DFT results

VZnCu2S4 (space group No. 121), same cell size and shape as Cu2ZnSnS4
functional: PBEsol+DMFT
linear specific heat coefficient γ: 36.536 mJ/(mol K²)

Ti4BN2 (space group No. 63)
functional: r2SCAN
ΔE_hull: 26 meV atom⁻¹
cohesive energy per atom: 6.37 eV atom⁻¹
D(E_F): 0.36 per eV per atom
band-structure Sommerfeld coefficient γ_band: 5.88 mJ/(mol K²)
mass per unit volume: 4.98 g/cm^3

Mo4V3Ti2 (space group No. 164)
functional: r2SCAN
ΔE_hull: 44 meV atom⁻¹
cohesive energy per atom: 5.18 eV atom⁻¹
D(E_F): 1.04 per eV per atom
band-structure Sommerfeld coefficient γ_band: 22.05 mJ/(mol K²)
mass per unit volume: 7.85 g/cm^3

Mn2VAs (space group No. 225)
functional: r2SCAN
ΔE_hull: 273 meV atom⁻¹
cohesive energy per atom: 3.61 eV atom⁻¹
D(E_F): 0.89 per eV per atom
band-structure Sommerfeld coefficient γ_band: 8.40 mJ/(mol K²)
mass per unit volume: 6.86 g/cm^3

Ta2RhAuCo2Cd2 (space group P-4m2), +2% biaxial strain in the (110) plane
functional: PBEsol+DMFT
linear specific heat coefficient γ: 31.232 mJ/(mol K²)

Sn2FeVMn4N2 (space group No. 139), same cell size and shape as Mn4VFeGe2N2
functional: PBEsol+DMFT
linear specific heat coefficient γ: 52.84 mJ/(mol K²)

PdSbAs (space group No. 198)
functional: r2SCAN
ΔE_hull: 11 meV atom⁻¹
cohesive energy per atom: 3.51 eV atom⁻¹
D(E_F): 0.25 per eV per atom
band-structure Sommerfeld coefficient γ_band: 1.74 mJ/(mol K²)
mass per unit volume: 8.13 g/cm^3
ΔE_f with SOC: -0.332 eV atom⁻¹

MnCu2TlTe4 (space group No. 121)
functional: r2SCAN+rVV10
ΔE_hull: 62 meV atom⁻¹
cohesive energy per atom: 3.22 eV atom⁻¹
D(E_F): 0.31 per eV per atom
band-structure Sommerfeld coefficient γ_band: 5.92 mJ/(mol K²)
mass per unit volume: 6.44 g/cm^3
ΔE_f with SOC: -0.204 eV atom⁻¹